Computed values

Q: What does LDA give for rock-salt ZrN?
A: The mean density of states in a window of roughly ±0.2 eV centred on EF is 0.334 states/eV per atom and the Fermi velocity averaged over the Fermi surface is 10.17 10⁵ m/s.

Q: What does r²SCAN give for Y2ZnGa5 (#107)?
A: The bare conduction-electron plasma energy Ep is 5.03 eV, the lowest-energy plasmon is 14.15 eV, the localized surface plasmon resonance quality factor −ε1/ε2 at 633 nm is 0.44, the solar absorptance of an opaque sample is 30 %, the light transmittance τv of a 10 nm layer is 12 % and the spectral width of the indefinite-permittivity range is 0.00 eV.

Q: What does r²SCAN give for Mg2FeRh5B2 (#127)?
A: The DOS at the Fermi level is 0.25 per eV per atom.

Task: estimate the HSE06 result for Sc2(SO4)3 (R-3c).
Answer: calculated smallest direct gap 6.60 eV and calculated Eg^SOC 6.55 eV

Task: estimate the r²SCAN result for Cr 2p core-level photoemission in CsCrCl3 (#15) (reference: chromium, in space group 229).
Answer: initial-state component of the XPS chemical shift -1.84 eV

Q: What does r²SCAN give for BaPt2Zn2 (#139) (at 2 GPa)?
A: The min. optical phonon freq. at Γ (imag. as negative) is 63.15 cm^-1.

Task: estimate the r2SCAN+rVV10 result for C11H8Cl2CuN2O (P-1).
Answer: ΔE_hull 278 meV per atom, cohesive energy per atom 5.05 eV per atom and density 1.93 g cm⁻³

Q: What does HSE06 give for NbV2Zn3 (C2/m)?
A: The mean density of states in a window of roughly ±0.2 eV centred on EF is 0.457 states/eV per atom.

Task: estimate the r²SCAN result for Ag2SnH6 (#164).
Answer: density 4.621 g cm⁻³, mean nearest-neighbour distance 1.791 Å, unit cell dimension a 5.654 Å, lattice parameter c 4.420 Å and ⟨dNN⟩ (Ag site, 12-fold coordination) 3.037 Å

Task: estimate the r²SCAN result for Ag6VF12 (#148).
Answer: shear modulus of elasticity 4.7 GPa, tensile modulus 13.5 GPa, Poisson's ratio σ 0.45, density 5.41 g cm⁻³, bulk modulus (K) 45.9 GPa and A^U 5.3

Task: estimate the r2SCAN+SOC result for p-type transport in LaVO4 (#125).
Answer: thermopower at 900 K for a doping level of 1e+18 cm⁻³ 872 μV/K, thermopower at 900 K for a doping level of 1e+19 cm⁻³ 674 μV/K, thermopower at 900 K for a doping level of 1e+20 cm⁻³ 476 μV/K and thermopower at 900 K for a doping level of 1e+21 cm⁻³ 277 μV/K

Task: estimate the r2SCAN+U result for BaMn2O4 (P21/m).
Answer: ⟨q_Bader⟩(Ba) 1.59 e, ⟨q_Bader⟩(Mn) 1.78 e and ⟨q_Bader⟩(O) -1.28 e

Task: estimate the r²SCAN result for Ni3As (#63).
Answer: shortest Ni–As bond length 2.28 Å

Q: What does r²SCAN give for ZrRu6Ga5 (Cmmm)?
A: The number of electrons in occupied 4d states per Zr atom is 2.9, the Zr 4d-band center vs. EF (occupied states) is -2.80 eV, the number of electrons in occupied 4d states per Ru atom is 7.4, the Ru 4d-band center vs. EF (occupied states) is -2.08 eV, the number of electrons in occupied 4s states per Ga atom is 1.0 and the Ga 4s-band center vs. EF (occupied states) is -7.29 eV.

Task: estimate the r2SCAN+rVV10 result for MgBe2As2 (#164).
Answer: compression modulus 83 GPa

Task: estimate the r²SCAN result for ordered Zr0.75Ti0.25Au (#99).
Answer: worst-axis ρ0λ 21.7 ×10⁻¹⁶ Ω m²

Task: estimate the GGA-PBEsol result for WMoAuAl5 (#25).
Answer: mean density of states in a window of roughly ±0.2 eV centred on EF 0.196 states/eV per atom, Voigt–Reuss–Hill shear modulus 96.61 GPa, Hill-averaged Young's modulus 241.9 GPa, polycrystalline Poisson's ratio ν (Hill average) 0.252, vL (polycrystal) 5.867 km s⁻¹ and transverse elastic wave velocity in the polycrystal 3.379 km s⁻¹

Q: What does r²SCAN give for PrIrP (#109)?
A: The imaginary part of the interband dielectric function at 0.5 eV is 39, the imaginary part of the interband dielectric function at 0.75 eV is 21, the imaginary part of the interband dielectric function at 1 eV is 25, the imaginary part of the interband dielectric function at 1.25 eV is 24, the imaginary part of the interband dielectric function at 1.5 eV is 20 and the imaginary part of the interband dielectric function at 2 eV is 17.

Task: estimate the rSCAN result for CoRh3As4S4 (#146).
Answer: calculated minimum direct energy gap 1.550 eV

Task: estimate the HSE06 result for the (1-10) face of C18H28Cl4N4O10S2Zn (#2) (top layer H (out of CHS), then H (out of CH), H, C (out of CH), CH (out of COH), half a layer of H, N, H (out of CH), Cl, C (out of CH), half a layer of H, O (out of COH), H, Cl, O, H (out of CH), H, CH2, C (out of CH), CH, H, CS (out of CHS) and C2O2, from the bulk band edges).
Answer: VBM depth below vacuum 5.7 eV

Task: estimate the r2SCAN+rVV10 result for KAgCeBr6 (P-31c).
Answer: occupied Ce 4f band centre relative to the VBM -1.29 eV, number of electrons in occupied 4p states per Br atom 5.4 and occupied Br 4p band centre relative to the VBM -1.91 eV

Task: estimate the HSE06 result for p-type transport in glaserite-type K3ErV2O8 (#164).
Answer: (PF/τ)_max (300 K) 25 ×10¹⁰ W/(m K² s), (PF/τ)_max (600 K) 33 ×10¹⁰ W/(m K² s) and (PF/τ)_max (900 K) 35 ×10¹⁰ W/(m K² s)

Q: What does r²SCAN give for Mg3IrGa3 (#12)?
A: The volume-normalised absorption cross-section of a small spherical particle in water over 400–700 nm is 16 μm²/μm³ and the volume-normalised absorption cross-section of a small spherical particle in water over 700–1350 nm is 4.0 μm²/μm³.

Task: estimate the vdW-DF result for Mg2MnHf3Ir6 (Immm).
Answer: magnetic moment 0.4 Bohr magnetons per atom

Q: What does r2SCAN+rVV10 give for RbBi3S5 (#62)?
A: The lattice vibrational free energy at 50 K is 25 meV per atom, the lattice vibrational free energy at 100 K is 18 meV per atom, the lattice vibrational free energy at 200 K is -8 meV per atom, the lattice vibrational free energy at 298 K is -44 meV per atom, the lattice vibrational free energy at 600 K is -201 meV per atom and the lattice vibrational free energy at 1000 K is -467 meV per atom.

Task: estimate the r2SCAN+U+rVV10 result for RbTiSn2Cl8 (#2).
Answer: average electron effective mass 21.00 m0

Task: estimate the r²SCAN result for a neutral Ca vacancy in Ca4ZnO5 (I4) (Ca-rich).
Answer: change in total magnetic moment 0.0 μB

Q: What does r²SCAN give for the (100) face of ordered Ba0.5Sr0.5Mg (#225) (top layer 2 Mg, then BaSr and, on the other side, top layer BaSr, then 2 Mg)?
A: The γ_avg is 0.58 J/m² and the directionally averaged mean tensile surface stress f is 0.4 N/m.

Task: estimate the r²SCAN result for LaPtZn2Si (Imm2).
Answer: ⟨q_Bader⟩(La) 1.58 e, ⟨q_Bader⟩(Pt) -1.43 e, ⟨q_Bader⟩(Zn) -0.02 e and ⟨q_Bader⟩(Si) -0.10 e

Q: What does r²SCAN give for ScCoNiSn (F-43m)?
A: The largest site-resolved magnetic moment is 1.58 μB, the saturation magnetisation μ_0M_s is 0.38 T, the unsigned degree of spin polarisation at EF is 52 % and the E(lowest non-FM order) − E(FM) is 31 meV per magnetic atom.

Q: What does r²SCAN give for a neutral V_Zn center in BaZnO2 (#152) (Zn-rich conditions)?
A: The formation energy is 5.2 eV.

Q: What does r²SCAN give for MgAg2Au9 (#123)?
A: The imaginary part of the interband dielectric function at 3 eV is 8.6 and the imaginary part of the interband dielectric function at 5 eV is 4.2.